Computed values

We ran DFT-r2SCAN on tetragonal SrTe3O8 (#84) and found that its energy separation between the two highest valence bands is 0.00 eV.
We ran DFT-PBEsol on tetragonal CoFe2 (#139) (at 12 GPa) and found that its lowest optical phonon frequency at Γ (imaginary shown as negative) is 267.2 cm-1.